formula  functional  remark  static dielectric constant ε⊥ of the film perpendicular to its plane
Mg(OH)2(0001)/TiN(100) stack  r2SCAN+rVV10  this method missed its lab check  4.05
TeO2(101)/Au(100) stack  r2SCAN+rVV10  this method missed its lab check  22.4